DFT results

When tetragonal KMg4SbBi2 (P4/mmm, #123) is calculated with HLE17, the electron effective mass is 0.30 m_e.